Computed values

Crystal	Symmetry	Case	Theory	Result
Pt5InAs	P4/mmm	holes	HSE06 + SOC	Seebeck coefficient α for a doping density of 1e+18/cm³ at 600 K -4 uV/K; Seebeck coefficient α for a doping density of 1e+19/cm³ at 600 K -3 uV/K; Seebeck coefficient α for a doping density of 1e+20/cm³ at 600 K -3 uV/K; Seebeck coefficient α for a doping density of 1e+21/cm³ at 600 K 5 uV/K
Mg6 O8 Zr1	Fm-3m	electron transport	HSE06 + SOC	maximum power factor divided by relaxation time at 300 K 5.4 ×10¹⁰ W/(m K² s); maximum power factor divided by relaxation time at 600 K 13 ×10¹⁰ W/(m K² s); maximum power factor divided by relaxation time at 900 K 19 ×10¹⁰ W/(m K² s)
Sr3MgNb2O9	P-3m1	-	r2SCAN shifted to the HSE06 gap	refractive index n (λ → ∞) 2.04; high-frequency dielectric constant 4.18; refractive index at 589 nm 2.09; Δn(λ → ∞) 0.024; Δn at 589 nm 0.027; Vd 29
Mg1 Pb1 Se1 Te1	Pmn21	-	PET-OMat-S (machine-learned potential)	formation energy per atom -0.75 eV/atom